Compound; Symmetry; Case; Method; Remark; Result
Cu5 Pd12 Sr2; R3̄m; -; DFT-r2SCAN; -; "Drude plasma energy ħΩ_p 2.83 eV; root mean square (RMS) electron velocity on the Fermi surface 2.83 ×10⁵ m/s; resistivity–mean free path product (ρλ) 20.7 ×10⁻¹⁶ Ω m²; minimum plasma frequency 2.75 eV; Drude plasma energy (maximum over directions) 2.99 eV; resistivity–mean free path product along the best axis 18.1 ×10⁻¹⁶ Ω m²"
As1 Ge1 Se1; Pnna; +3% biaxial strain in the (001) plane; r2SCAN+D3(BJ); without LO-TO splitting; maximum zone-center phonon frequency (no LO-TO splitting) 311 cm-1
wolframite-type ScTaO4; P2/c; -; SevenNet-0 (machine-learned potential); -; atomic volume 12.0 Å³/atom
C₇H₇CuNO₆; C2/c; -; r2SCAN+rVV10; -; "K/μ 1.92; longitudinal wave velocity 5.30 km/s; sound velocity vT (shear mode) 2.94 km/s; average elastic wave velocity vm 3.27 km/s; Debye temperature θD 470 K; glass limit of κ_lat 1.4 W m⁻¹ K⁻¹"